Task: estimate the r2SCAN+U result for manganese(III) fluoride (MnF3) (space group C2/c, no. 15).
Answer: formation energy per atom -2.8 eV per atom
In the lab, it shows a formation enthalpy of -1071.1 kJ/mol, or -2.7753 eV/atom (298 K).

Task: estimate the DFT (PBEsol) result for AlTa2O6 (space group P42/mnm, no. 136).
Answer: average volume per atom 11 A^3/atom

Q: What does DFT (r2SCAN) give for HfNi2Te3 (001) (space group C2/m, no. 12) (21.3-Å-thick slab)?
A: The γ_surf is 0.4 J/m².

Task: estimate the DFT (r2SCAN) result for HfTaGe (001) (space group I4/mmm, no. 139) (remark: on (001), next to Hf).
Answer: r2SCAN activation energy for H2 dissociation from the gas phase 0.211 eV, r2SCAN H2* dissociation barrier 0.50 eV, E_TS(H2 dissociation, r²SCAN) 0.21 eV and r2SCAN dissociative adsorption energy of H2 (adjacent fragments) -0.17 eV